NaCu₂CmF₈ (space group I422, #97) | r²SCAN | cell volume V (24 atoms): 308.6 Å³
antifluorite potassium selenide (space group Fm3̄m, #225) | r²SCAN | unit cell volume (12 atoms): 453.6 Å³ | volume per atom: 37.80 Å³
YOs2P2 (space group I4/mmm) | r2SCAN+rVV10 | volume of the unit cell: 156.8 Å³ | number of formula units Z: 2
K₃NbSe₄ (space group I4̄3m, #217) | r2SCAN+rVV10 | unit cell volume: 501.1 Å³ | number of formula units Z: 2 | volume per atom: 31.32 Å³
NaV₄O₁₀ (space group Pna2₁, #33) | r2SCAN+U | volume of the conventional unit cell (Z = 4): 639.6 Å³ | volume per atom: 10.66 Å³
CuPt-ordered In₂PAs (space group R3m, #160) | PET-MAD-S 1.6+D3(BJ) (machine-learned potential) | unit cell volume (hexagonal axes): 319.7 Å³ | number of formula units Z: 3 | volume per atom: 26.64 Å³
BaAl₂PbO₆ (space group R3̄, #148) | GGA-PBEsol | cell volume (hexagonal axes): 444.7 Å³ | number of atoms in the cell: 30
Ti₅Te₄ (space group I4/m, #87) | PET-OMAD-S (machine-learned potential) | volume of the conventional unit cell (18 atoms): 373.3 Å³
Cs₂W₃P₃ (space group P6̄m2, #187) | GGA-PBE | unit cell volume (16 atoms): 435.2 Å³
La₂NiGa₈ (space group P4/mmm, #123) | r²SCAN | cell volume V: 218.7 Å³ | number of atoms in the cell: 11
CsYbBr₃ (space group Pm3̄m, #221) | r2SCAN+SOC | unit cell volume: 179.9 Å³ | number of formula units Z: 1
RbPbRhF₆ (space group F4̄3m, #216) | r²SCAN | conventional cell volume (36 atoms): 529.4 Å³
rock-salt BaS (space group Fm-3m) | WC | conventional cell volume (8 atoms): 254.0 Å³
ordered Mg₀.₂₅Cd₀.₇₅Te₀.₇₅Se₀.₂₅ (space group R3m, #160) | PET-OMAD-S (machine-learned potential) | unit cell volume (hexagonal axes, 24 atoms): 776.2 Å³
Sc₄O (space group Cmce, #64) | GGA-PBEsol | cell volume: 372.6 Å³ | number of formula units Z: 4
Ce₂PH₂I (space group P3̄m1, #164) | r²SCAN | conventional cell volume (Z = 1): 124.9 Å³
ordered Sc₂Se₁.₅Te₁.₅ (space group P2/m, #10) | PBE+D3(BJ) | unit cell volume (10 atoms): 259.4 Å³
Ba₂AgAuO₄ (space group C2/m, #12) | GGA-PBEsol | conventional cell volume (Z = 2): 279.8 Å³
TiWC2 (space group R-3m) | r²SCAN | volume of the conventional unit cell (hexagonal axes, Z = 3): 122.3 Å³
Cu₄Si₂SeS₅ (space group Cm, #8) | GGA-PBEsol | volume of the unit cell: 425.8 Å³ | number of formula units Z: 2
Ca₂FeOsO₆ (space group Cm, #8) | r2SCAN+U | cell volume: 1827 Å³ | number of atoms in the cell: 160
CsTl3(TeO3)2 (space group P21) | r2SCAN+rVV10 | unit cell volume (Z = 2): 520.3 Å³
CaCuAg (space group Imma, #74) | MACE-MPA-0 (machine-learned potential) | unit cell volume (Z = 4): 244.1 Å³
Sr₂CaAg₆ (space group P6/mmm, #191) | GGA-PBEsol | unit-cell volume: 221.0 Å³ | number of formula units Z: 1
AgMgAuSn (space group F4̄3m, #216) | rev-vdW-DF2 | conventional cell volume: 312.4 Å³ | number of formula units Z: 4
Ca₂MgSn₃Te₆ (space group C2/m, #12) | r2SCAN+rVV10 | unit cell volume: 753.1 Å³ | number of formula units Z: 2 | volume per atom: 31.38 Å³
8H polytype of cadmium iodide (space group P3m1, #156) | r2SCAN+rVV10 | volume of the conventional unit cell (12 atoms): 430.7 Å³
LiPbAs (space group P4₂/mmc, #131) | r²SCAN | cell volume: 168.6 Å³ | number of formula units Z: 2
Be₂Sn₂P₃Sb (space group C2, #5) | GGA-PBEsol | unit-cell volume: 340.7 Å³ | number of formula units Z: 2
brookite titanium dioxide | r²SCAN | cell volume: 258.4 Å³ | number of atoms in the cell: 24
Co₂SbTe₂Se (space group P2₁/c, #14) | r²SCAN | unit cell volume: 489.4 Å³ | number of formula units Z: 4
Sc₃InAl₂N₆ (space group Cm, #8) | GGA-PBEsol (remark: doubtful: it relaxed to a cell whose proportions differ from the given one's by over 8%) | unit cell volume (Z = 2): 313.6 Å³ | volume per atom: 13.07 Å³